Computed values

BiNaO2 (R-3m) / r2SCAN+rVV10 / theoretical density: 7.41 g/cm3 / cohesive energy (E_coh): 3.74 eV/atom
NbSe4Te (C2/c) / r2SCAN+rVV10 / theoretical density: 5.90 g/cm3
AsLaS (Pnma) / r2SCAN+D4 / theoretical density: 5.73 g/cm3 / formation energy ΔEcp relative to the most competing phases: -97 meV atom⁻¹ / density of states at the Fermi energy: 0.00 per eV per atom
Sn25Sb2S51 (P3) / HSE06+D3 / theoretical density: 4.71 g/cm3 / formation energy ΔEcp relative to the most competing phases: 32 meV atom⁻¹
TiV2TaSi4 (Pmm2) / DFT (PBEsol) / theoretical density: 6.561 g/cm3 / avg. NN distance rNN: 2.558 Å / cell parameter a: 2.984 Å / b-axis length: 7.968 Å / lattice parameter c: 4.715 Å / avg. NN distance at the V site (12 neighbors): 2.706 Å
AlGaTe3 (Cc) / r2SCAN+rVV10 / theoretical density: 5.04 g/cm3 / formation energy ΔEcp relative to the most competing phases: 3 meV atom⁻¹ / cohesive energy (E_coh): 3.29 eV/atom
Cu3F5O (P1) / r2SCAN meta-GGA / theoretical density: 5.08 g/cm3
Pd3Te (I-4) / r2SCAN meta-GGA / theoretical density: 10.66 g/cm3 / formation energy ΔEcp relative to the most competing phases: 35 meV atom⁻¹ / cohesive energy (E_coh): 3.88 eV/atom / density of states at the Fermi energy: 0.35 per eV per atom
Dy2Eu3Si3 (I422) / r2SCAN meta-GGA / theoretical density: 6.79 g/cm3 / formation energy ΔEcp relative to the most competing phases: 10 meV atom⁻¹ / density of states at the Fermi energy: 0.49 per eV per atom
CaO6RuV (P-31c) / r2SCAN meta-GGA / theoretical density: 4.35 g/cm3
AsCTi3 (Cmcm) / r2SCAN meta-GGA / theoretical density: 5.59 g/cm3 / formation energy ΔEcp relative to the most competing phases: -44 meV atom⁻¹ / cohesive energy (E_coh): 5.94 eV/atom / density of states at the Fermi energy: 0.46 per eV per atom
Cu9GeIn2 (I4/mmm), I4/mmm ordering, 67% unlike pairs / r2SCAN meta-GGA / theoretical density: 9.062 g/cm3 / avg. NN distance rNN: 2.624 Å / cell parameter a: 5.337 Å / lattice parameter c: 22.49 Å
Ba5C24F8 (P3) / r2SCAN meta-GGA / theoretical density: 3.80 g/cm3 / formation energy ΔEcp relative to the most competing phases: 22 meV atom⁻¹ / cohesive energy (E_coh): 6.77 eV/atom / density of states at the Fermi energy: 0.06 per eV per atom
Se0.7Ge0.18Sb0.12 glass / a learned potential / mass per unit volume: 4.356 g/cm3 / atomic number density: 31.616 atoms/nm³
CdSb-type AsZn / r2SCAN meta-GGA / theoretical density: 6.00 g/cm3 / formation energy ΔEcp relative to the most competing phases: 23 meV atom⁻¹ / cohesive energy (E_coh): 2.37 eV/atom
BCo (Pnma) / r2SCAN+rVV10 / theoretical density: 7.71 g/cm3 / formation energy ΔEcp relative to the most competing phases: -131 meV atom⁻¹ / cohesive energy (E_coh): 5.95 eV/atom / density of states at the Fermi energy: 0.11 per eV per atom [expt.: density = 7.32 g/cm³ (orthorhombic)]
Ag4BiSn3Sr2 (P-4m2) / r2SCAN meta-GGA / theoretical density: 7.40 g/cm3
P4ScY3 (Pm-3m) / r2SCAN meta-GGA / theoretical density: 4.111 g/cm3 / avg. NN distance rNN: 2.802 Å / cell parameter a: 5.603 Å / average distance d_avg from Sc to the 6 nearest atoms: 2.802 Å / average distance d_avg from Y to the 6 nearest atoms: 2.802 Å
Ta4WTi (P4/mmm) / r2SCAN meta-GGA / theoretical density: 15.15 g/cm3 / avg. NN distance rNN: 2.816 Å / cell parameter a: 3.250 Å / lattice parameter c: 9.912 Å / avg. NN distance at the Ti site (8 neighbors): 2.838 Å
Mg5O6Zn (C2/m) / r2SCAN meta-GGA / theoretical density: 4.20 g/cm3 / formation energy ΔEcp relative to the most competing phases: 14 meV atom⁻¹ / cohesive energy (E_coh): 5.00 eV/atom
amorphous Fe65P19B16 / r2SCAN meta-GGA (remark: a learned potential made the glass) / density (d): 6.759 g/cm3 / mean coordination: 11.41 / average bond length: 2.456 Å / energy of formation ΔEf: -0.093 eV/atom
AuSbSe2 (R-3m) / r2SCAN+rVV10 / theoretical density: 6.67 g/cm3
Fe3Sn (Pmmn) / r2SCAN meta-GGA / theoretical density: 8.39 g/cm3
HfTiMn4 (Cmc21) / r2SCAN meta-GGA / theoretical density: 8.15 g/cm3 / density of states at the Fermi energy: 0.596 per eV per atom
Cl6Na2Ti (P-3m1) / r2SCAN+rVV10 / theoretical density: 2.38 g/cm3 / formation energy ΔEcp relative to the most competing phases: 35 meV atom⁻¹ / cohesive energy (E_coh): 3.66 eV/atom
Rb2S2 (P-62m) / r2SCAN meta-GGA / theoretical density: 2.80 g/cm3 / formation energy ΔEcp relative to the most competing phases: -41 meV atom⁻¹ / cohesive energy (E_coh): 2.94 eV/atom [expt.: Rb2S2 (phase not stated): density = 2.79 g/cm³]
Mn2O7Sb2 (P31) / r2SCAN+U / theoretical density: 5.86 g/cm3 / formation energy ΔEcp relative to the most competing phases: 19 meV atom⁻¹
Ho2NaO4Rb (P-6m2) / r2SCAN meta-GGA / theoretical density: 6.83 g/cm3 / formation energy ΔEcp relative to the most competing phases: 20 meV atom⁻¹
Bi2SiTi4 (I4/mcm) / r2SCAN meta-GGA / theoretical density: 7.75 g/cm3
Ba2Rh3PtSb4 (P-4m2) / r2SCAN meta-GGA / theoretical density: 8.95 g/cm3
As7Be8EuNa7O32Si (I-4) / r2SCAN meta-GGA / theoretical density: 3.53 g/cm3 / formation energy ΔEcp relative to the most competing phases: 23 meV atom⁻¹ / cohesive energy (E_coh): 4.99 eV/atom
Zn0.78Ga0.22Ox glass / r2SCAN+rVV10 (remark: a learned potential made the glass) / density (d): 5.361 g/cm3 / tensile modulus: 88.731 GPa / cation coordination number (mean): 4.181 / average bond length: 1.961 Å / energy of formation ΔEf: -1.649 eV/atom